Simulation summary

Within HSEsol, MgAl2Se4 (R3m) is found to have a magnetic moment of 0.00 μB per formula unit.
BaSrMg4N4 (P-3m1, no. 164) was studied in r2SCAN, where its magnetic moment equals 0.00 μB per formula unit.
(H3O)8CuSn4Cl23·32H2O (P1) was studied in r2SCAN+rVV10, where its magnetic moment equals 0.00 μB per formula unit.
Ag2AlBS4 (I-42m, no. 121) was studied in r2SCAN, where its magnetic moment equals 0.00 μB per formula unit.
Within r2SCAN, Ca3BN3 (Cmcm) is found to have a magnetic moment of 0.00 μB per formula unit.
TiV5C3 (C2/m, no. 12) was studied in r2SCAN+rVV10, where its magnetic moment equals 0.00 μB per formula unit.
Within r2SCAN, CsLiMgH4 (P6_3, no. 173) is found to have a magnetic moment of 0.00 μB per formula unit.
Within PBE0, orthoferrite samarium ferrite (Pnma, no. 62) (remark: in its own antiferromagnetic order; 4f moments left out) is found to have a magnetic moment of 0.00 μB per formula unit.
SrGaBO4 (Cc) was studied in r2SCAN, where its magnetic moment equals 0.00 μB per formula unit.
PoO2 (Pbca) was studied in r2SCAN, where its magnetic moment equals 0.00 μB per formula unit.
EuNi2PbSn3 (Pnma, no. 62) was studied in PBE+U (remark: another spin order may be lower), where its magnetic moment equals 7.06 μB per formula unit.
SrSb2 (C2/m, no. 12) was studied in r2SCAN+rVV10, where its magnetic moment equals 0.00 μB per formula unit.
Within r2SCAN, IrNi7 (Fm-3m, no. 225) is found to have a magnetic moment of 5.83 μB per formula unit.
ThPoTe3 (P4/nmm) was studied in rev-vdW-DF2, where its magnetic moment equals 0.00 μB per formula unit.
TiRhZn2 (Fm-3m, no. 225) was studied in r2SCAN, where its magnetic moment equals 0.00 μB per formula unit.
Within r2SCAN+rVV10, PbS (lead sulphide) (Cmcm, no. 63) is found to have a magnetic moment of 0.00 μB per formula unit.